* NbTaNaKO6 [F-43m, cubic]: SevenNet-l3i5+D3(BJ) (machine-learned potential) volume of the unit cell 511.9 Å³, number of formula units Z 4, volume per atom 12.80 Å³
* Mn4Fe3Ni [Fmm2]: MACE-MPA-0 (machine-learned potential) unit cell volume 341.3 Å³, number of atoms in the cell 32
* GaScO3 [P63/mmc, hexagonal]: HSE06 unit cell volume (10 atoms) 109.8 Å³, volume per atom 10.98 Å³
* AlGaAs2 [R-3m, rhombohedral]: LDA volume of the conventional unit cell (hexagonal axes) 217.4 Å³, number of atoms in the cell 12
* Fe5B6 [Cmmm]: r2SCAN+rVV10 unit-cell volume (22 atoms) 172.0 Å³
* MgRb2Cl2Br2 [I4/mmm, tetragonal]: SCAN+rVV10 cell volume (14 atoms) 416.5 Å³, volume per atom 29.75 Å³
* Sb4Se3Te3 [Immm]: r2SCAN cell volume (20 atoms) 589.0 Å³
* Ga5Si [P4/mmm, tetragonal]: r2SCAN unit cell volume 115.5 Å³, number of formula units Z 1
* Ga2NSb [P-4m2, tetragonal]: PBEsol cell volume V (Z = 2) 149.7 Å³
* TiGaInScO6 [R3, rhombohedral]: HSE06 volume of the conventional unit cell (hexagonal axes, Z = 3) 334.7 Å³
* TiZrHfN2 [Cm, monoclinic]: PBEsol unit cell volume 260.4 Å³, number of formula units Z 4
* Mn2SrAs2 [P-3m1, trigonal]: r2SCAN (remark: not the ground state; doubtful: it relaxed to a cell whose proportions differ from the given one's by over 8%) unit-cell volume (5 atoms) 120.8 Å³
* MgCaBa3Si2N6 [Cc, monoclinic]: r2SCAN volume of the unit cell 868.4 Å³, number of formula units Z 4
* Heusler CrFe2Ga [Fm-3m]: r2SCAN (remark: doubtful) unit cell volume 194.9 Å³, number of atoms in the cell 16
* SnTbGe [Cmcm, orthorhombic]: r2SCAN unit cell volume 286.6 Å³, number of formula units Z 4
* Mn2HfSe4 [Cmmm]: r2SCAN+rVV10 unit cell volume 311.8 Å³, number of formula units Z 2, volume per atom 22.27 Å³